I-42d ZnSnAs2(110) deposited on P-4m2 AlInP2(112) [zincblende (110)], lattice match 3 was studied in r2SCAN+rVV10 with dielectric-dependent hybrid r2SCAN band edges (remark: not checked against measurements), where its valence band offset Ev(ZnSnAs2) − Ev(AlInP2) equals 0.83 eV and its conduction band offset Ec(ZnSnAs2) − Ec(AlInP2) equals -0.92 eV. Within r2SCAN+rVV10, CuGaTe4Cl4 [P2_1/c] is found to have an electron effective mass of 0.97 m0. RbBi3S5 [Pnma] was studied in r2SCAN+rVV10, where its maximum phonon wavenumber equals 316 cm^-1, its average phonon wavenumber equals 140 cm^-1, its Debye temperature from the first moment of the phonon density of states equals 268 K, its largest gap in the vibrational density of states (VDOS) equals 0 cm^-1, its zero-point energy correction equals 26.0 meV per atom and its specific heat at constant volume at 298 K equals 0.245 J g⁻¹ K⁻¹. CaMgGe2O6 [C2/c] was studied in r2SCAN meta-GGA, where its energy above the ground-state hull equals 0.0 meV per atom, its cohesive energy equals 5.32 eV per atom and its D_calc equals 4.28 g/cm3.